| compound | space group | method | average electron effective mass [m_0] |
|---|---|---|---|
| InBa2O3Br | P4/nmm, no. 129 | optB88-vdW | 0.33 |